Computed values

DFT (r2SCAN) gives Ti3Zn2Al2 (space group Immm) a log moment slope with log volume of 6.57 and a hydrostatic bulk modulus of 113 GPa. hybrid DFT (HSE06) predicts that monoclinic Y2B2O4SeS (space group Cm) has a calculated smallest direct gap of 4.103 eV. r2SCAN+U gives orthorhombic RbNpNbO6 (space group Imma) a largest spin moment within a sphere of 1.05 μB and a best other order less best altermagnet of -1.4 meV per magnetic atom. DFT (r2SCAN) gives orthorhombic NbMo (space group Cmmm) an absorption of a small sphere in water (400 to 700 nm) of 11 μm²/μm³ and an absorption of a small sphere in water (700 to 1350 nm) of 3.6 μm²/μm³. r2SCAN with HSE06 band edges predicts that a Tm interstitial in rhombohedral RbTmO2 (space group R-3m) (remark: further charges may be stable) has an emission width at 300 K (hole capture at charge +1) of 0.46 eV. r2SCAN+rVV10 predicts that orthorhombic Eu3Sb4S9 (space group Pnma) has a net moment of 1.29 μB/atom. HSE06+SOC predicts that electrons as charge carriers in monoclinic SrNb2O6 (space group C2/m) has a Seebeck coefficient at 600 K (doping 1e+18 per cm³) of -656 μV/K, a Seebeck coefficient at 600 K (doping 1e+19 per cm³) of -459 μV/K, a Seebeck coefficient at 600 K (doping 1e+20 per cm³) of -266 μV/K and a Seebeck coefficient at 600 K (doping 1e+21 per cm³) of -113 μV/K. hybrid DFT (HSE06) predicts that rhombohedral CsBiZn2Br8 (space group R-3) has a calculated band gap of 3.62 eV. r2SCAN+rVV10 gives monoclinic Mg2MnCl6 (space group C2/m) a net moment of 0.56 μB/atom. DFT (r2SCAN) predicts that BaYAu2 (space group P4/mmm) has a density of 9.525 g/cm³, a mean distance to the nearest neighbour of 3.155 Å, a lattice constant a of 3.753 Å, a lattice constant c of 7.677 Å and a mean distance from the Y site to its 8 nearest neighbours of 3.053 Å. WC gives trigonal Be2Cd2S3Se (space group P3m1) a volume of 19.8 Å³/atom. DFT (r2SCAN) gives monoclinic SrIn2(P2O7)2 (space group C2/c) a volume of 13.1 Å³/atom. r2SCAN+U gives monoclinic Sr12Zn2Co6O25 (space group C2/m) a distance to the next valence band of its spin of 0.03 eV. DFT (r2SCAN) predicts that monoclinic Y8Se3S4 (space group C2/m) has a reflectance (450 nm) of 38 %, a reflectance (550 nm) of 55 %, a reflectance (633 nm) of 64 % and a reflectance (650 nm) of 66 %. mBEEF gives monoclinic TiW2N3 (space group Cm) a density of states within about 0.2 eV of the Fermi level of 0.312 states/eV per atom. DFT (r2SCAN) gives orthorhombic Au8Sn (space group Immm) an interband ε2 (3 eV) of 7.6 and an interband ε2 (5 eV) of 5.2. r2SCAN+rVV10 predicts that a film of Fm-3m Ag (100) on Cmcm BaZnOS (010) has a shortest distance across of 2.69 Å and an interface dipole of 0.68 eV. r2SCAN+U predicts that Rb2UBr2Cl4 (space group C2/m) has a net moment of 0.22 μB/atom. DFT (r2SCAN) gives SrAg5 (space group P6/mmm) a highest mode slope of 7.3 cm-1/GPa, a highest mode Gruneisen parameter of 2.76, a least Gruneisen parameter of modes from 50 cm-1 of -1.1 and a bulk modulus of 70 GPa. DFT (r2SCAN) gives orthorhombic YbB4O7 (space group Pmn2_1) an energy above hull of 0.0 meV/atom, a cohesive energy of 6.65 eV/atom, a density of 5.60 g/cm³ and a formation energy with spin-orbit coupling of -2.744 eV/atom. DFT (r2SCAN) predicts that cubic TiPtZnAl (space group F-43m) has a permittivity at 633 nm (ε1) of 2.4 and a permittivity at 633 nm (ε2) of 20. hybrid DFT (HSE06) predicts that the (001) surface plane of monoclinic SrAl2O4 (space group C2) (O-terminated, with Sr beneath, from the bulk band edges) has a surface ionization energy of 6.76 eV. r2SCAN with HSE06 band edges predicts that O vacancy in RbNbO3 (space group P4mm) (site 2c at 0.5 0 0.6, in the growth that favours it most) (remark: further charges may be stable) has a formation energy with Fermi level at valence band top (charge +2) of -4.35 eV and a formation energy with Fermi level at valence band top (charge +1) of -1.53 eV. DFT (r2SCAN) gives BiRhTe (space group P21/c) a colour CIELAB (L*) of 78, a colour CIELAB (a*) of 0.00, a colour CIELAB (b*) of -1 and a colour CIELAB (C*) of 1.